Compound & Symmetry & Case & Functional & Remark & Transition level above valence band (0/-1) [eV] & Transition level below conduction band (0/-1) [eV] \\
\hline
Pr$_{2}$(HPO$_{3}$)$_{3}$·H$_{2}$O & P2$_{1}$/c & calcium substitutional on praseodymium (Ca$_\text{Pr}$), at (0.09, 0.21, 0.46) on a 4e lattice site & r2SCAN with HSE06 band edges & further charges may be stable; 4f levels left out & 1.77 & 5.66 \\